Calculated properties

crystal  space group  case  functional  longitudinal elastic constant cl (input to AMSET) [GPa]
sulvanite NbCu3Se4  #215  -  strained cells' stresses (r2SCAN+rVV10)  77
Ag4GeO4  #86  -  strained cells' stresses (r2SCAN)  74
ordered CdTe0.2S0.8  #82  temperature: 600, bands: hse06, carriers: electrons, doping: 19  strained cells' stresses (r2SCAN)  77
BiYTe3  #166  temperature: 600, bands: hse06, carriers: holes, doping: 19  strained cells' stresses (r2SCAN+rVV10)  49